Simulation summary

| compound | space group | method | formation energy per atom [eV/atom] |
|---|---|---|---|
| In5N2PAs2 | Imm2, No. 44 | r²SCAN | -0.13 |
| MgGe(BO3)2 | R-3 | r²SCAN | -2.48 |
| Cs2PuI2Cl4 | C2/m, No. 12 | r2SCAN+rVV10 | -2.05 |
| zinc-blende InBi | - | r2SCAN+rVV10 | -0.04 |
| YNiGe3 | Cmmm | PBE0 | -0.64 |
| NiPdCu2 | P4/mmm, No. 123 | r²SCAN | 0.01 |
| BiMgO3 | R3, No. 146 | r²SCAN | -1.78 |
| BiSnF5 | P21, No. 4 | r2SCAN+rVV10 | -2.50 |